Task: estimate the r²SCAN+rVV10 result for K₄CuAlTe₄ [I222].
Answer: volume of the unit cell (Z = 2) 686.4 Å³

Task: estimate the DFT-r2SCAN result for CuGaSn₂O₆ [R3].
Answer: cell volume (hexagonal axes) 340.7 Å³ and number of atoms in the cell 30

Task: estimate the DFT-PBEsol result for AlB2-type LuB₂.
Answer: unit cell volume 32.59 Å³ and number of atoms in the cell 3

Task: estimate the PET-OMAD-S (machine-learned potential) result for wurtzite GaSb [P63mc].
Answer: unit cell volume (4 atoms) 114.0 Å³ and volume per atom 28.49 Å³

Task: estimate the DFT-HSE06 result for PdCo₂Sn₄ [C2/m].
Answer: cell volume V 255.9 Å³, number of atoms in the cell 14 and volume per atom 18.28 Å³

Q: What does DFT-PBEsol give for NaBaAu₂Sb₂ [P-3m1]?
A: The cell volume (6 atoms) is 159.9 Å³.

Q: What does DFT-r2SCAN give for LiMoBeB₃ [P3m1]?
A: The conventional cell volume (Z = 1) is 57.78 Å³.

Task: estimate the mBEEF result for LuGa₂ [P6/mmm].
Answer: conventional cell volume (Z = 1) 55.82 Å³ and volume per atom 18.61 Å³

Task: estimate the DFT-PBEsol result for NbMoTi₂O₈ [C222].
Answer: cell volume V (24 atoms) 288.1 Å³

Q: What does DFT-r2SCAN give for SrFeZr₂N₄ [Cmcm]?
A: The unit-cell volume (32 atoms) is 418.2 Å³ and the volume per atom is 13.07 Å³.

Task: estimate the SevenNet-0 (machine-learned potential) result for CSc₂ [P-3m1].
Answer: unit-cell volume 54.02 Å³ and number of atoms in the cell 3

Q: What does DFT-r2SCAN give for Mg₂WRe₂O₁₂ [Pbcn]?
A: The volume of the unit cell is 1162 Å³ and the number of formula units Z is 4.

Task: estimate the DFT-PBEsol result for CdZn₂O₃ [R3].
Answer: volume of the unit cell (hexagonal axes, Z = 6) 472.0 Å³

Q: What does DFT (LDA) give for NaBO₂ [R-3c]?
A: The cell volume V (hexagonal axes) is 730.8 Å³ and the number of formula units Z is 18.

Task: estimate the AM05 result for PtBiSe [P213].
Answer: volume of the unit cell 273.6 Å³ and number of atoms in the cell 12

Q: What does MACE-MPA-0 (machine-learned potential) give for MgPb₂S₃ [Immm]?
A: The unit cell volume is 288.9 Å³ and the number of atoms in the cell is 12.

Q: What does LAK give for Zr₅Al₂C₃ [R-3m]?
A: The unit cell volume (hexagonal axes, 30 atoms) is 507.1 Å³.

Q: What does DFT-PBEsol give for SrBiBS₄ [C2/m]?
A: The unit-cell volume (Z = 4) is 622.8 Å³ and the volume per atom is 22.24 Å³.

Task: estimate the DFT-r2SCAN result for Na3Ba2NpO6 [C2/m].
Answer: cell volume 409.2 Å³, number of atoms in the cell 24 and volume per atom 17.05 Å³

Task: estimate the DFT-PBEsol result for SrAlSiP3 [P21].
Answer: unit-cell volume (12 atoms) 276.7 Å³

Q: What does r²SCAN+SOC give for Ba₂SrCa₇Mg₂ [I4mm]?
A: The cell volume is 1052 Å³, the number of atoms in the cell is 24 and the volume per atom is 43.85 Å³.

Task: estimate the DFT-PBEsol result for Ni₉CdIn₂ [P-3m1].
Answer: conventional cell volume (12 atoms) 149.4 Å³

Task: estimate the DFT-PBE result for SnSiO4 [P21].
Answer: unit cell volume 199.5 Å³ and number of formula units Z 2

Q: What does r²SCAN+rVV10 give for ZrTiAs₂ [P-6m2]?
A: The cell volume V (8 atoms) is 150.1 Å³ and the volume per atom is 18.76 Å³.

Task: estimate the r²SCAN+U result for Sr₃Fe₂O₅I₂ [I4/mmm].
Answer: unit-cell volume (Z = 2) 458.9 Å³ and volume per atom 19.12 Å³

Task: estimate the DFT-PBE result for CaFe2Ga3 [Cmcm].
Answer: unit cell volume 411.6 Å³ and number of formula units Z 4

Q: What does r²SCAN+rVV10 give for Pt3AuIn7Sn [R3m]?
A: The unit cell volume (hexagonal axes) is 790.9 Å³ and the number of atoms in the cell is 36.

Q: What does DFT-r2SCAN give for CsNaMg₂As₂ [P4mm]?
A: The cell volume (6 atoms) is 175.1 Å³.

Task: estimate the DFT-PBEsol result for SrB2SnS6 [P-1].
Answer: cell volume 222.3 Å³, number of atoms in the cell 10 and volume per atom 22.23 Å³

Q: What does DFT-r2SCAN give for Zn2STe [R3m]?
A: The cell volume V (hexagonal axes, 12 atoms) is 284.7 Å³.

Q: What does DFT-r2SCAN give for InGa₃N₂As₂ [P3m1]?
A: The unit cell volume is 141.9 Å³ and the number of formula units Z is 1.

Q: What does PET-OMat-S (machine-learned potential) give for GeHf₂N₄ [Pm]?
A: The conventional cell volume (14 atoms) is 215.3 Å³.